Computed values

HSE06 + spin-orbit coupling gives rhombohedral Bi6GeSe10 [R-3m] an undoped thermopower S at 300 K with relaxation time inversely proportional to the DOS of -188 μV K⁻¹, an undoped thermopower S at 600 K with relaxation time inversely proportional to the DOS of -149 μV K⁻¹ and an undoped thermopower S at 900 K with relaxation time inversely proportional to the DOS of -120 μV K⁻¹. r²SCAN gives rhombohedral Mg3MnSe2Te2 [R3m] (remark: not the ground state) a calculated electronic band gap of 1.24 eV. r²SCAN gives GdZnPO [R-3m] an incompressibility of 106 GPa. r²SCAN + spin-orbit coupling gives tetragonal TaMoNi14 [P4/mmm] an orbital magnetic moment of tantalum with spins along c of -0.004 μ_B.